DFT results

- hafnium zirconium iron arsenide Hf₄Zr₂FeAs₂ (Amm2, #38): SOGGA volume 18.2 Å³/atom
- Ba₃SeO₆ (R3̄, #148): DFT-r2SCAN volume 15.8 Å³/atom